Computed values

Formula  Symmetry  Functional  net μ_spin (SOC) [μB per formula unit]
Y5Ga2Bi2  Cmce  r²SCAN+rVV10  0.99
cubic TlCu6O8Cl  Fm-3m  DFT-r2SCAN  1.97
eta-carbide-type Ti4Ir2O  -  DFT-r2SCAN  0.54
tetragonal Y2Bi  I4/mmm  r²SCAN+rVV10  1.29